First-principles data

At the r²SCAN level, TiV₂Sn (Ama2, #40) shows a largest magnetic moment from the spin density integrated over an atomic sphere of 1.65 Bohr magnetons and an energy of the lowest competing magnetic order relative to the lowest altermagnetic order of -35 meV per magnetic atom. At the r²SCAN level, Li3Pa2ZrSe6 (C2/m) shows a largest magnetic moment from the spin density integrated over an atomic sphere of 1.32 Bohr magnetons. At the r²SCAN level, V₅Ga (Cmmm, #65) shows a largest magnetic moment from the spin density integrated over an atomic sphere of 0.98 Bohr magnetons. At the r2SCAN+U level, zircon-type USiO₄ shows a largest magnetic moment from the spin density integrated over an atomic sphere of 1.69 Bohr magnetons. According to r2SCAN+U, Sr₂CuRh₃O₈ (Cm, #8) has a largest magnetic moment from the spin density integrated over an atomic sphere of 0.53 Bohr magnetons. At the r²SCAN level, MnRh3S4 (P-43m) shows a largest magnetic moment from the spin density integrated over an atomic sphere of 1.54 Bohr magnetons. At the r2SCAN+U level, Ca6MoO8 (I4/mmm) shows a largest magnetic moment from the spin density integrated over an atomic sphere of 1.12 Bohr magnetons. At the r2SCAN+U level, cubic Sr₂NiIrO₆ shows a largest magnetic moment from the spin density integrated over an atomic sphere of 1.73 Bohr magnetons.